- rhombohedral barium titanate [R3m], Ta_Ti, under the most favorable growth conditions for the defect: r²SCAN with HSE06 band edges (remark: further charges may be stable) defect formation energy of the +1 charge state for EF at the valence band edge -3.35 eV, defect formation energy of the 0 charge state for EF at the valence band edge 0.18 eV
- Li2MgSi [P-43m], interstitial Mg, in the growth that favours it most: r²SCAN with HSE06 band edges (remark: further charges may be stable) defect formation energy of the +1 charge state for EF at the valence band edge 2.44 eV, defect formation energy of the 0 charge state for EF at the valence band edge 2.91 eV
- InCdSbTe [R3m], Pr_Cd, under the most favorable growth conditions for the defect: r²SCAN+rVV10 with HSE06 band edges defect formation energy of the +1 charge state for EF at the valence band edge 1.09 eV, defect formation energy of the 0 charge state for EF at the valence band edge 1.91 eV
- Hg4MgSe5 [I-4m2], V_Se, 2c site at fractional coordinates (0, 0.5, 0.25), growth optimized for forming this defect: r²SCAN+rVV10 with HSE06 band edges defect formation energy of the +2 charge state for EF at the valence band edge -0.18 eV, defect formation energy of the +1 charge state for EF at the valence band edge 0.23 eV, defect formation energy of the 0 charge state for EF at the valence band edge 0.65 eV
- Ba4Sb6O19 [I23], Cl on O's site, site 2a at 0 0 0, in the growth that favours it most: r²SCAN with HSE06 band edges (remark: further charges may be stable) defect formation energy of the +1 charge state for EF at the valence band edge -1.92 eV
- Al4BaS7 [Pmn21], V_S, 2a (0, 0.86, 0.52), allowed μi giving the lowest defect ΔHf: r²SCAN with HSE06 band edges (remark: further charges may be stable) defect formation energy of the +2 charge state for EF at the valence band edge -2.18 eV, defect formation energy of the +1 charge state for EF at the valence band edge -0.17 eV, defect formation energy of the 0 charge state for EF at the valence band edge 1.19 eV
- Bi3SbO7 [P-1], Si_Sb, Wyckoff site 1b, x = 0, y = 0, z = 0.5, growth conditions minimizing the defect formation energy: r²SCAN with HSE06 band edges (remark: further charges may be stable) defect formation energy of the +1 charge state for EF at the valence band edge 2.39 eV, defect formation energy of the 0 charge state for EF at the valence band edge 3.01 eV, defect formation energy of the -1 charge state for EF at the valence band edge 3.66 eV
- β-silicon nitride, Pb_Si, under the most favorable growth conditions for the defect: r²SCAN with HSE06 band edges defect formation energy of the 0 charge state for EF at the valence band edge 5.60 eV, defect formation energy of the -1 charge state for EF at the valence band edge 9.58 eV, defect formation energy of the -2 charge state for EF at the valence band edge 11.91 eV, defect formation energy of the -3 charge state for EF at the valence band edge 18.02 eV, defect formation energy of the -4 charge state for EF at the valence band edge 23.72 eV
- Mg2SeS [P3m1], Al_Mg, Wyckoff position 1b at (1/3, 2/3, 0.48), growth conditions that minimize the defect formation energy: r²SCAN with HSE06 band edges (remark: further charges may be stable) defect formation energy of the +1 charge state for EF at the valence band edge -2.44 eV, defect formation energy of the -1 charge state for EF at the valence band edge 5.30 eV
- Al2Cu2Te3S [C2], Mg_Al, under the most favorable growth conditions for the defect: r²SCAN+rVV10 with HSE06 band edges defect formation energy of the 0 charge state for EF at the valence band edge 1.23 eV, defect formation energy of the -1 charge state for EF at the valence band edge 1.29 eV
- C4H8Li2O8 [P-1], V_O, 2i site at (0.47, 0.02, 0.72), in equilibrium with the host's decomposition products: r²SCAN+rVV10 with HSE06 band edges (remark: further charges may be stable) defect formation energy of the +2 charge state for EF at the valence band edge -0.90 eV, defect formation energy of the +1 charge state for EF at the valence band edge -0.50 eV, defect formation energy of the 0 charge state for EF at the valence band edge 0.30 eV
- AgCaSbTe3 [P21/m], H_i, under the most favorable growth conditions for the defect: r²SCAN+rVV10 with HSE06 band edges defect formation energy of the +1 charge state for EF at the valence band edge 1.01 eV, defect formation energy of the -1 charge state for EF at the valence band edge 2.40 eV
- AlZnSbTe [R3m], Sb_Te, under the most favorable growth conditions for the defect: r²SCAN+rVV10 with HSE06 band edges defect formation energy of the 0 charge state for EF at the valence band edge 0.72 eV, defect formation energy of the -1 charge state for EF at the valence band edge 0.77 eV
- BiI3 (bismuth triiodide) [P-31m], F_I, atomic chemical potentials pinned by the products of host decomposition: r²SCAN+rVV10 with HSE06 band edges (remark: further charges may be stable) defect formation energy of the 0 charge state for EF at the valence band edge 0.59 eV
- WV2O8 [Cm], F_O, 2a (0.0, 0, 0.62), allowed μi giving the lowest defect ΔHf: r²SCAN with HSE06 band edges (remark: further charges may be stable) defect formation energy of the +1 charge state for EF at the valence band edge -2.21 eV
- indium vanadate-III, vanadium interstitial, under the most favorable growth conditions for the defect: r²SCAN with HSE06 band edges defect formation energy of the +5 charge state for EF at the valence band edge -8.94 eV, defect formation energy of the +4 charge state for EF at the valence band edge -8.02 eV, defect formation energy of the +3 charge state for EF at the valence band edge -5.58 eV, defect formation energy of the +2 charge state for EF at the valence band edge -3.78 eV, defect formation energy of the +1 charge state for EF at the valence band edge -1.22 eV
- palmierite-type strontium phosphate, C_O, 6c site at fractional coordinates (0, 0, 0.33), growth optimized for forming this defect: r²SCAN with HSE06 band edges (remark: further charges may be stable) defect formation energy of the -2 charge state for EF at the valence band edge 12.84 eV
- InCuGeSe4 [I-4], Al_Ge, under the most favorable growth conditions for the defect: r²SCAN+rVV10 with HSE06 band edges defect formation energy of the 0 charge state for EF at the valence band edge 0.88 eV, defect formation energy of the -1 charge state for EF at the valence band edge 0.95 eV
- Ba5Si2N6 [P212121], C_N, 4a site (0.06, 0.82, 0.39), in equilibrium with the host's decomposition products: r²SCAN with HSE06 band edges defect formation energy of the +3 charge state for EF at the valence band edge 2.65 eV, defect formation energy of the +2 charge state for EF at the valence band edge 3.00 eV, defect formation energy of the 0 charge state for EF at the valence band edge 4.62 eV, defect formation energy of the -1 charge state for EF at the valence band edge 6.16 eV
- rutile (titanium dioxide), P_i, under the most favorable growth conditions for the defect: r²SCAN with HSE06 band edges (remark: further charges may be stable) defect formation energy of the +5 charge state for EF at the valence band edge -12.98 eV, defect formation energy of the +4 charge state for EF at the valence band edge -9.82 eV
- orthorhombic CaTiO3 [Pnma], interstitial O, in the growth that favours it most: r²SCAN with HSE06 band edges (remark: By its imaginary polar vibration the perfect crystal would distort at 0 K, and these numbers are for the undistorted form) defect formation energy of the +2 charge state for EF at the valence band edge 0.96 eV, defect formation energy of the +1 charge state for EF at the valence band edge 1.86 eV, defect formation energy of the 0 charge state for EF at the valence band edge 2.87 eV, defect formation energy of the -1 charge state for EF at the valence band edge 5.96 eV, defect formation energy of the -2 charge state for EF at the valence band edge 8.12 eV
- MgSeO3 (magnesium selenite) [Pnma], O_i, under the most favorable growth conditions for the defect: r²SCAN with HSE06 band edges defect formation energy of the +2 charge state for EF at the valence band edge 3.13 eV, defect formation energy of the 0 charge state for EF at the valence band edge 3.30 eV, defect formation energy of the -1 charge state for EF at the valence band edge 5.53 eV, defect formation energy of the -2 charge state for EF at the valence band edge 9.12 eV
- RhInSr3O6 [R-3c], Fe_Rh, under the most favorable growth conditions for the defect: r²SCAN with HSE06 band edges defect formation energy of the +1 charge state for EF at the valence band edge -0.48 eV, defect formation energy of the 0 charge state for EF at the valence band edge 0.39 eV
- Ag2CO3 [P21/m], Li on Ag's site, in equilibrium with the phases into which the crystal would decompose: r²SCAN with HSE06 band edges defect formation energy of the 0 charge state for EF at the valence band edge 0.41 eV